{"compound": "Na2PdF5", "space_group": "C2/m", "method": "DFT-r2SCAN", "mean electron mass [electron masses]": 0.85}
{"compound": "BaPtTeO6", "space_group": "P312", "method": "DFT-r2SCAN", "mean electron mass [electron masses]": 1.90}